First-principles data

r²SCAN+rVV10 run on triclinic C6H10CuN8O6 (space group P-1) finished: B/G = 2.83, speed of longitudinal sound waves = 4.42 km s⁻¹, transverse sound velocity = 2.17 km s⁻¹, average elastic wave velocity v_m = 2.43 km s⁻¹, θ_Debye = 349 K, minimum lattice thermal conductivity = 1.1 W/(m K)
r²SCAN+rVV10 run on hexagonal PuTlSe2 (space group P63/mmc) finished: formation energy relative to the convex hull = 0.0 meV atom⁻¹, cohesive energy of the solid = 4.26 eV atom⁻¹, density = 8.42 g/cm³, DFT+SOC formation energy = -1.335 eV atom⁻¹
r²SCAN+U run on orthorhombic SnCoZnO4 (space group Imma) finished: mean phonon frequency ⟨ω⟩ for Zn atoms = 178 cm-1, mean phonon frequency ⟨ω⟩ for Co atoms = 217 cm-1, mean phonon frequency ⟨ω⟩ for Sn atoms = 212 cm-1, mean phonon frequency ⟨ω⟩ for O atoms = 451 cm-1
r²SCAN + spin-orbit coupling run on CaGeO3 perovskite (space group Pnma) finished: band gap E_g including spin-orbit coupling (r2SCAN) = 2.88 eV
r²SCAN run on La2AgAu2 (space group P4/mbm) finished: La 5d orbital occupancy per atom = 2.3, barycentre of the filled part of the La 5d band referenced to the Fermi energy = -2.42 eV, La 4f orbital occupancy per atom = 0.2, barycentre of the filled part of the La 4f band referenced to the Fermi energy = -2.43 eV, Ag 4d orbital occupancy per atom = 9.8, barycentre of the filled part of the Ag 4d band referenced to the Fermi energy = -4.50 eV
LDA run on 1T-MnSe2 (space group P-3m1) finished: DOS within ~0.2 eV of E_F = 0.670 states/eV per atom, Fermi velocity averaged over the Fermi surface = 2.429 10⁵ m/s, electron spin polarization in an energy window around E_F = -37.30 %, maximum site-projected spin moment = 2.776 μ_B [measured: MnSe2 (pyrite, Pa-3): ordered moment 5 μB (for Mn)]
GW (G0W0 from r²SCAN) run on triclinic Cr3Sr2O8 (space group P-1) finished: calculated E_g = 1.05 eV
r²SCAN run on cubic SnPd2Ho (space group Fm-3m), (110) facet, terminated by SnPd2Ho over SnPd2Ho finished: mean tensile surface stress (τ_11 + τ_22)/2 = 2.7 N/m
r²SCAN run on monoclinic AmK2F7 (space group C2/c) finished: E_form = -3.12 eV atom⁻¹
PET-OMat-S (machine-learned potential) run on tetragonal InNb5 (space group P4/mmm), +3.6% (001) biaxial strain, out-of-plane dimension fixed (remark: without LO-TO splitting) finished: top zone-centre optical mode = 194 cm-1
r²SCAN+rVV10 run on monoclinic V2TiAg2Te6 (space group C2/m) finished: mean atoms-in-molecules (AIM) charge on Ag = 0.29 e, mean atoms-in-molecules (AIM) charge on Ti = 1.50 e, mean atoms-in-molecules (AIM) charge on V = 1.13 e, mean atoms-in-molecules (AIM) charge on Te = -0.72 e
r²SCAN run on Sc4GaGeO (space group Cmcm) finished: N_3d(E_F) of Sc in states/(eV·Sc atom) = 0.94, N_4s(E_F) of Ga in states/(eV·Ga atom) = 0.011, N_4p(E_F) of Ga in states/(eV·Ga atom) = 0.16, N_4s(E_F) of Ge in states/(eV·Ge atom) = 0.007, N_4p(E_F) of Ge in states/(eV·Ge atom) = 0.080, N_2p(E_F) of O in states/(eV·O atom) = 0.023
r²SCAN run on hexagonal In3RuLa2 (space group P63/mmc) finished: minimum Ru–In interatomic distance = 2.90 Å, minimum La–In interatomic distance = 3.34 Å
GGA-PBEsol run on LiCuGa2Se4 (space group I-42m), on the lattice of LiCuAl2Se4 (remark: without LO-TO splitting) finished: top zone-centre optical mode = 390 cm-1
r²SCAN with HSE06 band edges run on Na2PdO2 (space group Immm), N on O's site, in the growth that favours it most finished: formation energy at the VBM for charge state +1 = 1.75 eV, formation energy at the VBM for charge state 0 = 2.30 eV, formation energy at the VBM for charge state -1 = 4.38 eV
r²SCAN+rVV10 run on monoclinic Np2PaTl2Se6 (space group C2/m) finished: Pa-site μ_spin magnitude (incl. SOC) = 0.93 μ_B, Np-site μ_spin magnitude (incl. SOC) = 3.55 μ_B
r²SCAN run on W56N39Si5 glass (remark: a learned potential made the glass) finished: vibrational specific heat (harmonic, T = 500 K) = 0.207 J/(g K), vibrational specific heat (harmonic, T = 600 K) = 0.213 J/(g K)
r²SCAN run on cubic Li4Be3P3O12Br (space group P-43n) finished: B/G = 1.57, speed of longitudinal sound waves = 7.15 km s⁻¹, transverse sound velocity = 4.20 km s⁻¹, average elastic wave velocity v_m = 4.65 km s⁻¹, θ_Debye = 615 K, minimum lattice thermal conductivity = 1.7 W/(m K)
r²SCAN+U run on triclinic Mo4Gd2O15 (space group P-1) (remark: the magnetic order is undecided) finished: largest atomic magnetic moment = 6.88 μ_B, saturation magnetization = 0.00 T, ferromagnetic stabilization energy relative to the lowest competing magnetic order = 0.0 meV per magnetic atom
r²SCAN run on tetragonal GaPt12Mg3 (space group P4/mmm) finished: average volume of magnesium atoms by Bader partitioning = 4.9 Å^3, average volume of platinum atoms by Bader partitioning = 18.0 Å^3, average volume of gallium atoms by Bader partitioning = 10.2 Å^3
r²SCAN run on tetragonal Ga3Zn4Sr2Si (space group P-4m2) finished: Si 3p orbital occupancy per atom = 3.5, barycentre of the filled part of the Si 3p band referenced to the Fermi energy = -2.99 eV
r²SCAN run on hexagonal AlRhHf (space group P-62m) finished: mean imaginary dielectric constant ε₂ due to interband transitions at wavelengths of 800 to 2500 nm = 27
r²SCAN run on cubic Co3Fe (space group Fm-3m) finished: mean formation energy of a set of vacancies = 1.56 eV
r²SCAN run on V8N (space group P42/mnm), dilute Sc solute on V's site (remark: with a chemical potential of -0.03 eV for the replaced atom) finished: solution enthalpy referenced to the pure solute element = 0.82 eV
r²SCAN run on ordered zinc-blende In0.5Ga0.5As, interstitial Br diffusion, 1+ charge state (remark: not checked against measurements) finished: migration barrier in the (0 0 1) plane = 1.22 eV
rVV10 run on triclinic C16H4Br4N4 (space group P-1) finished: lowest zone-center optical phonon frequency (negative if imaginary) = 48.21 cm-1
GGA-PBEsol run on Ga2AlN2P (space group Imm2), +1.5% biaxial strain in the (100) plane finished: lowest zone-center optical phonon frequency (negative if imaginary) = 150.4 cm-1
r²SCAN+rVV10 run on tetragonal Bi8Ni3Ca4 (space group P-4m2) finished: E_form = -0.45 eV atom⁻¹
r²SCAN run on TiNi2Ga/InAlAs2(001) interface finished: interfacial energy σ = 0.84 J/m^2
r²SCAN run on orthorhombic InZn2AgSr (space group Imm2) finished: average volume of strontium atoms by Bader partitioning = 20.1 Å^3, average volume of silver atoms by Bader partitioning = 26.5 Å^3, average volume of zinc atoms by Bader partitioning = 20.7 Å^3, average volume of indium atoms by Bader partitioning = 25.3 Å^3
HSE06 + spin-orbit coupling run on monoclinic TiGeTe6 (space group C2/m) finished: thermoelectric power of the undoped crystal along its lowest-resistivity direction at 300 K = 120 uV/K, thermoelectric power of the undoped crystal along its lowest-resistivity direction at 600 K = 78 uV/K, thermoelectric power of the undoped crystal along its lowest-resistivity direction at 900 K = 57 uV/K, thermoelectric power of the undoped crystal along its second-best conducting axis at 300 K = -276 uV/K, thermoelectric power of the undoped crystal along its second-best conducting axis at 600 K = -86 uV/K, thermoelectric power of the undoped crystal along its second-best conducting axis at 900 K = -27 uV/K
r²SCAN with HSE06 band edges run on wurtz-stannite CdLi2SiS4, Si-on-Li antisite defect finished: unpaired-electron count n_unp at a net charge of +3 = 0.00, unpaired-electron count n_unp at a net charge of +1 = 0.00, unpaired-electron count n_unp at a net charge of 0 = 1, unpaired-electron count n_unp at a net charge of -1 = 0.00